Calculated properties

beta-brass (CuZn) | GGA-PBEsol | ρ(300 K): 4.4 micro-ohm cm; vs observed: resistivity = 4 μΩ cm (β, 298 K, ordered, approximate, read from composition curve)
PbRbTe$_{3}$Tl$_{3}$ (C2/m) | r²SCAN+rVV10 | volume per atom: 33.8 Å³/atom
elpasolite Cs2KScCl6 (Fm-3m) | r²SCAN+rVV10 | larger of the average electron and hole effective masses: 3.44 m_0 | electron–hole mass asymmetry (larger mean mass divided by smaller): 1.15
NaCuMnS2 (P3m1) | GGA-PBE | calculated direct gap E$_{g}$^dir: 0.82 eV
In$_{2}$Ni$_{3}$Pd (P-6m2) | GGA-PBEsol | theoretical density: 8.955 g/cm^3 | average nearest-neighbor distance: 2.531 Å | lattice constant a: 5.046 Å | lattice parameter c: 4.307 Å | average nearest-neighbor distance at the 6-coordinate Pd site: 2.589 Å
NiPdPt$_{2}$Si$_{4}$ (Pm) | RPBE | average DOS within approximately ±0.4 eV of the Fermi level: 0.276 states/eV per atom
Ba2Sr (Cmcm) | PBEsol with the coupling to phonons | Sommerfeld constant γ: 9.26 mJ/(mol K²)
BNZr$_{2}$ (Cmcm) | r²SCAN+rVV10, fully quasi-harmonic | orientationally averaged coefficient of linear thermal expansion α$_{L}$ at room temperature from fully quasiharmonic r²SCAN calculations: 5.7 ×10⁻⁶ K⁻¹